First-principles data

hybrid DFT (HSE06) run on C10H26O6P2Sn in No. 2 finished: calculated electronic band gap = 6.87 eV
hybrid DFT (HSE06) run on diamond-cubic Ge, vacancy adjacent to a H interstitial (V(Ge)–H(i)) (remark: at or just beyond a band edge in HSE06) finished: donor level (1+/0) above Ev = -0.05 eV, donor level (1+/0) below Ec = 0.80 eV
r2SCAN+rVV10 run on C15H15ClN2O3 in P-1 finished: electric field gradient Vzz at Cl = 34.6 ×10²¹ V/m², asymmetry parameter η of the Cl EFG tensor = 0.18, magnitude of e²qQ/h at the Cl site = 68.3 MHz, position of the highest-frequency peak in the chlorine NQR spectrum = 34.3 MHz
DFT (r2SCAN) run on ThCr2Si2-type NdCo2P2 finished: g(EF) = 0.37 per eV per atom